Computed values

compound  space group  functional  result
As7Ga8P  No. 216  DFT-r2SCAN  conventional cell volume (64 atoms) 1435 Å³
Sc2Ga3Al  P63/mmc  DFT-r2SCAN  cell volume 207.7 Å³; number of formula units Z 2
C3Ge8Sn  No. 25  GFN1-xTB (tight binding)  unit cell volume (12 atoms) 224.9 Å³
Cl4CuLa  No. 88  r2SCAN+rVV10  unit cell volume (24 atoms) 570.7 Å³
LaSi2Y  No. 26  DFT-r2SCAN  cell volume V (8 atoms) 191.2 Å³
Sr2LaHfO6  C2/m  OFR2  unit-cell volume 308.1 Å³; number of formula units Z 2; volume per atom 15.40 Å³
Mo3S4  R-3  DFT-PBEsol  volume of the unit cell (hexagonal axes) 783.5 Å³; number of atoms in the cell 42
AuCs2F6Na  No. 139  DFT-r2SCAN  conventional cell volume (20 atoms) 365.4 Å³
HoRb2Se4Sm  No. 10  r2SCAN+rVV10  unit cell volume (Z = 1) 244.1 Å³; volume per atom 30.51 Å³
HfZrO4 (HZO)  No. 13  SevenNet-l3i5+D3(BJ) (machine-learned potential)  unit cell volume (12 atoms) 171.9 Å³
CoGe2O6Zn  No. 2  r2SCAN+U  conventional cell volume 223.4 Å³; number of atoms in the cell 20
zinc-blende cadmium selenide  -  DFT-PBE  unit-cell volume (Z = 4) 236.5 Å³